Computed values

ZrCr₂N₃ (Immm) by DFT (PBE) (remark: another spin order may be lower) → M_tot 5.26 μB per formula unit
RbFe(SO₄)₂ (C2/m) by DFT (r2SCAN) → M_tot 0.00 μB per formula unit